DFT results

We ran LAK on tetragonal HfN5NbTi3 (space group I4mm, #107) and found that its unit cell volume is 210.5 Å³ and its number of formula units Z is 2. When cubic AlSn (space group Pm-3m, #221) is calculated with PBE, the unit cell volume (Z = 1) is 45.49 Å³ and the volume per atom is 22.75 Å³. We ran HSE06 on InBr3 (space group C2/m) and found that its unit cell volume is 592.2 Å³, its number of formula units Z is 4 and its volume per atom is 37.01 Å³. When AgCuN (space group P63/mmc) is calculated with r2SCAN, the unit cell volume is 77.05 Å³ and the number of atoms in the cell is 6.